Computed values

| Crystal | Symmetry | Method | Result |
|---|---|---|---|
| ordered In<sub>2</sub>Se<sub>0.5</sub>S<sub>0.5</sub> | C2/m | r²SCAN | average distance from Se to its 6 nearest neighbors 2.935 Å |
| ordered YScSe<sub>1.5</sub>S<sub>0.5</sub> | Pm | r²SCAN | average distance from Se to its 6 nearest neighbors 2.836 Å; average distance from S to its 6 nearest neighbors 2.662 Å |